Within PBE+D3(BJ), ilmenite ZnSnO3 is found to have a cell volume V (hexagonal axes, Z = 6) of 349.0 Å³ and a volume per atom of 11.63 Å³. CdO [No. 223] was studied in r2SCAN meta-GGA, where its unit cell volume (12 atoms) equals 243.5 Å³. Within optB88-vdW, TaTi2W3Al2 [C2] is found to have a unit-cell volume (16 atoms) of 259.8 Å³ and a volume per atom of 16.24 Å³. Tb5Zr3Ni16As12 [No. 189] was studied in r2SCAN meta-GGA, where its volume of the conventional unit cell equals 545.4 Å³ and its number of atoms in the cell equals 36.